Computed values

Crystal, Symmetry, Theory, Result
Nb3In, P4/mmm, r2SCAN, Nb–In nearest-neighbor distance 2.90 Å; distance between nearest niobium atoms 2.90 Å
BaAuGeTe3, P2_1/m, r2SCAN+rVV10, Au–Te nearest-neighbor distance 2.75 Å; Ge–Te nearest-neighbor distance 2.78 Å; Ba–Te nearest-neighbor distance 3.49 Å